Calculations on orthorhombic Zn$_{11}$Ba$_3$ [Immm, No. 71] with r2SCAN meta-GGA yield a formation energy of -0.19 eV/atom. With r2SCAN meta-GGA, we obtain for orthorhombic Au$_5$PtPd$_6$ [Cmmm, No. 65] a formation energy of -0.07 eV/atom.